Simulation summary

When orthorhombic intermetallic Nb5Zn (Cmmm) is calculated with r2SCAN, the maximum ρλ over the transport axes is 12.1 ×10⁻¹⁶ Ω m².
When tetragonal intermetallic Nb4FeBi2 (I4/mcm) is calculated with r2SCAN, the maximum ρλ over the transport axes is 62.5 ×10⁻¹⁶ Ω m².